Calculated properties

Task: estimate the DFT (r2SCAN) result for CaLa3Zn2 (space group Pmc2_1).
Answer: mean atoms-in-molecules (AIM) basin volume for Ca 17.3 Å^3, mean atoms-in-molecules (AIM) basin volume for La 29.6 Å^3 and mean atoms-in-molecules (AIM) basin volume for Zn 36.3 Å^3

Q: What does r2SCAN+rVV10 give for CsAuPaTe3 (space group Cmcm)?
A: The mean atoms-in-molecules (AIM) basin volume for Cs is 37.9 Å^3, the mean atoms-in-molecules (AIM) basin volume for Au is 26.4 Å^3, the mean atoms-in-molecules (AIM) basin volume for Pa is 22.7 Å^3 and the mean atoms-in-molecules (AIM) basin volume for Te is 42.1 Å^3.

Q: What does DFT (r2SCAN) give for Zr2Pt9Ga (space group P4/mmm)?
A: The mean atoms-in-molecules (AIM) basin volume for Zr is 11.3 Å^3, the mean atoms-in-molecules (AIM) basin volume for Pt is 17.4 Å^3 and the mean atoms-in-molecules (AIM) basin volume for Ga is 10.8 Å^3.

Q: What does DFT (r2SCAN) give for WNiPd4 (space group C2/c)?
A: The mean atoms-in-molecules (AIM) basin volume for W is 14.0 Å^3, the mean atoms-in-molecules (AIM) basin volume for Ni is 11.3 Å^3 and the mean atoms-in-molecules (AIM) basin volume for Pd is 15.0 Å^3.

Task: estimate the r2SCAN+rVV10 result for CsRb3Ag2As2 (space group Pm).
Answer: mean atoms-in-molecules (AIM) basin volume for Cs 37.3 Å^3, mean atoms-in-molecules (AIM) basin volume for Rb 29.4 Å^3, mean atoms-in-molecules (AIM) basin volume for Ag 30.1 Å^3 and mean atoms-in-molecules (AIM) basin volume for As 39.2 Å^3

Task: estimate the DFT (r2SCAN) result for ZrNi2Al5 (space group I4/mmm).
Answer: mean atoms-in-molecules (AIM) basin volume for Zr 16.4 Å^3, mean atoms-in-molecules (AIM) basin volume for Ni 20.2 Å^3 and mean atoms-in-molecules (AIM) basin volume for Al 11.8 Å^3

Task: estimate the DFT (r2SCAN) result for MgHfNiPt (space group F-43m).
Answer: mean atoms-in-molecules (AIM) basin volume for Mg 5.2 Å^3, mean atoms-in-molecules (AIM) basin volume for Hf 13.3 Å^3, mean atoms-in-molecules (AIM) basin volume for Ni 17.7 Å^3 and mean atoms-in-molecules (AIM) basin volume for Pt 27.4 Å^3

Task: estimate the r2SCAN+U result for CuAt2O6 (space group P2_1).
Answer: mean atoms-in-molecules (AIM) basin volume for Cu 9.4 Å^3, mean atoms-in-molecules (AIM) basin volume for At 16.0 Å^3 and mean atoms-in-molecules (AIM) basin volume for O 14.1 Å^3

Task: estimate the DFT (r2SCAN) result for Mg3Pt7 (space group C2/m).
Answer: mean atoms-in-molecules (AIM) basin volume for Mg 5.0 Å^3 and mean atoms-in-molecules (AIM) basin volume for Pt 19.7 Å^3

Task: estimate the r2SCAN+U result for Rb2TlMo3F12 (space group C2/m).
Answer: mean atoms-in-molecules (AIM) basin volume for Rb 29.0 Å^3, mean atoms-in-molecules (AIM) basin volume for Tl 28.9 Å^3, mean atoms-in-molecules (AIM) basin volume for Mo 12.9 Å^3 and mean atoms-in-molecules (AIM) basin volume for F 16.0 Å^3

Task: estimate the r2SCAN+rVV10 result for Sr2Au2Bi (space group Immm).
Answer: mean atoms-in-molecules (AIM) basin volume for Sr 19.7 Å^3, mean atoms-in-molecules (AIM) basin volume for Au 31.4 Å^3 and mean atoms-in-molecules (AIM) basin volume for Bi 38.1 Å^3

Task: estimate the r2SCAN+rVV10 result for Tl2AgHg2Br8 (space group C2/m).
Answer: mean atoms-in-molecules (AIM) basin volume for Tl 30.2 Å^3, mean atoms-in-molecules (AIM) basin volume for Ag 18.8 Å^3, mean atoms-in-molecules (AIM) basin volume for Hg 24.0 Å^3 and mean atoms-in-molecules (AIM) basin volume for Br 33.1 Å^3

Q: What does DFT (r2SCAN) give for FeNi3 (space group Pmmm)?
A: The mean atoms-in-molecules (AIM) basin volume for Fe is 10.4 Å^3 and the mean atoms-in-molecules (AIM) basin volume for Ni is 11.0 Å^3.

Task: estimate the r2SCAN+U result for Li3Fe2GaO6 (space group P-3m1).
Answer: mean atoms-in-molecules (AIM) basin volume for Li 3.0 Å^3, mean atoms-in-molecules (AIM) basin volume for Fe 7.4 Å^3, mean atoms-in-molecules (AIM) basin volume for Ga 7.0 Å^3 and mean atoms-in-molecules (AIM) basin volume for O 12.9 Å^3

Task: estimate the DFT (r2SCAN) result for SnTa3Se6 (space group P63/mcm).
Answer: mean atoms-in-molecules (AIM) basin volume for Sn 25.9 Å^3, mean atoms-in-molecules (AIM) basin volume for Ta 14.5 Å^3 and mean atoms-in-molecules (AIM) basin volume for Se 28.0 Å^3

Q: What does DFT (r2SCAN) give for Ca2N2I (space group C2/c)?
A: The mean atoms-in-molecules (AIM) basin volume for Ca is 13.5 Å^3, the mean atoms-in-molecules (AIM) basin volume for N is 15.6 Å^3 and the mean atoms-in-molecules (AIM) basin volume for I is 42.8 Å^3.

Q: What does r2SCAN+rVV10 give for Na2InPaTe4 (space group P2/m)?
A: The mean atoms-in-molecules (AIM) basin volume for Na is 10.2 Å^3, the mean atoms-in-molecules (AIM) basin volume for In is 23.3 Å^3, the mean atoms-in-molecules (AIM) basin volume for Pa is 23.4 Å^3 and the mean atoms-in-molecules (AIM) basin volume for Te is 46.4 Å^3.

Q: What does DFT (r2SCAN) give for Ba2Sr3CaMg2Si4O16 (space group P3m1)?
A: The mean atoms-in-molecules (AIM) basin volume for Ba is 22.6 Å^3, the mean atoms-in-molecules (AIM) basin volume for Sr is 15.7 Å^3, the mean atoms-in-molecules (AIM) basin volume for Ca is 12.5 Å^3, the mean atoms-in-molecules (AIM) basin volume for Mg is 4.5 Å^3, the mean atoms-in-molecules (AIM) basin volume for Si is 2.8 Å^3 and the mean atoms-in-molecules (AIM) basin volume for O is 14.8 Å^3.

Task: estimate the DFT (r2SCAN) result for AlCr2S4 (space group Fd-3m).
Answer: mean atoms-in-molecules (AIM) basin volume for Al 5.8 Å^3, mean atoms-in-molecules (AIM) basin volume for Cr 10.1 Å^3 and mean atoms-in-molecules (AIM) basin volume for S 25.2 Å^3

Task: estimate the DFT (r2SCAN) result for Na2Mn2Se3 (space group C2/c).
Answer: mean atoms-in-molecules (AIM) basin volume for Na 10.0 Å^3, mean atoms-in-molecules (AIM) basin volume for Mn 15.1 Å^3 and mean atoms-in-molecules (AIM) basin volume for Se 39.7 Å^3

Q: What does DFT (r2SCAN) give for Co2VSi (space group P4/mmm)?
A: The mean atoms-in-molecules (AIM) basin volume for Co is 12.1 Å^3, the mean atoms-in-molecules (AIM) basin volume for V is 10.2 Å^3 and the mean atoms-in-molecules (AIM) basin volume for Si is 9.0 Å^3.

Q: What does DFT (r2SCAN) give for CaCoC (space group P2_1/c)?
A: The mean atoms-in-molecules (AIM) basin volume for Ca is 13.5 Å^3, the mean atoms-in-molecules (AIM) basin volume for Co is 15.2 Å^3 and the mean atoms-in-molecules (AIM) basin volume for C is 14.2 Å^3.

Q: What does r2SCAN+rVV10 give for Fr2NbNiS4 (space group Fddd)?
A: The mean atoms-in-molecules (AIM) basin volume for Fr is 42.6 Å^3, the mean atoms-in-molecules (AIM) basin volume for Ni is 13.3 Å^3, the mean atoms-in-molecules (AIM) basin volume for Nb is 14.2 Å^3 and the mean atoms-in-molecules (AIM) basin volume for S is 33.6 Å^3.

Q: What does r2SCAN+rVV10 give for C8H3ClO3 (space group P-1)?
A: The mean atoms-in-molecules (AIM) basin volume for C is 9.0 Å^3, the mean atoms-in-molecules (AIM) basin volume for H is 6.1 Å^3, the mean atoms-in-molecules (AIM) basin volume for O is 17.5 Å^3 and the mean atoms-in-molecules (AIM) basin volume for Cl is 29.9 Å^3.

Q: What does r2SCAN+rVV10 give for RbSb2Br7 (space group P-1)?
A: The mean atoms-in-molecules (AIM) basin volume for Rb is 30.2 Å^3, the mean atoms-in-molecules (AIM) basin volume for Sb is 22.4 Å^3 and the mean atoms-in-molecules (AIM) basin volume for Br is 38.1 Å^3.

Task: estimate the DFT (r2SCAN) result for MgCdP2O7 (space group C2).
Answer: mean atoms-in-molecules (AIM) basin volume for Mg 4.8 Å^3, mean atoms-in-molecules (AIM) basin volume for Cd 14.5 Å^3, mean atoms-in-molecules (AIM) basin volume for P 2.7 Å^3 and mean atoms-in-molecules (AIM) basin volume for O 14.4 Å^3

Q: What does r2SCAN+rVV10 give for K6AuI5 (space group C2/m)?
A: The mean atoms-in-molecules (AIM) basin volume for K is 22.7 Å^3, the mean atoms-in-molecules (AIM) basin volume for Au is 55.4 Å^3 and the mean atoms-in-molecules (AIM) basin volume for I is 62.0 Å^3.

Task: estimate the DFT (r2SCAN) result for KHg2PdF8 (space group P-1).
Answer: mean atoms-in-molecules (AIM) basin volume for K 18.3 Å^3, mean atoms-in-molecules (AIM) basin volume for Hg 19.8 Å^3, mean atoms-in-molecules (AIM) basin volume for Pd 12.6 Å^3 and mean atoms-in-molecules (AIM) basin volume for F 14.0 Å^3

Task: estimate the r2SCAN+rVV10 result for TlSe-type TlInS2 (space group I4/mcm).
Answer: mean atoms-in-molecules (AIM) basin volume for Tl 26.7 Å^3, mean atoms-in-molecules (AIM) basin volume for In 17.8 Å^3 and mean atoms-in-molecules (AIM) basin volume for S 28.3 Å^3

Q: What does DFT (r2SCAN) give for Y2RhAs2 (space group P63/mmc)?
A: The mean atoms-in-molecules (AIM) basin volume for Y is 15.6 Å^3, the mean atoms-in-molecules (AIM) basin volume for Rh is 21.2 Å^3 and the mean atoms-in-molecules (AIM) basin volume for As is 28.6 Å^3.

Task: estimate the DFT (r2SCAN) result for Ti2NbCu (space group P4/mmm).
Answer: mean atoms-in-molecules (AIM) basin volume for Ti 12.0 Å^3, mean atoms-in-molecules (AIM) basin volume for Nb 20.9 Å^3 and mean atoms-in-molecules (AIM) basin volume for Cu 18.7 Å^3

Task: estimate the r2SCAN+U+rVV10 result for KCoVCl6 (space group C2).
Answer: mean atoms-in-molecules (AIM) basin volume for K 21.7 Å^3, mean atoms-in-molecules (AIM) basin volume for Co 10.5 Å^3, mean atoms-in-molecules (AIM) basin volume for V 9.3 Å^3 and mean atoms-in-molecules (AIM) basin volume for Cl 30.6 Å^3